Simulation summary

When intermetallic CoPt8Cu2 in C2/m is calculated with r2SCAN+SOC, the theoretical maximum energy product is 12 kJ/m³ and the magnetic polarization J (spin only) is 0.25 T.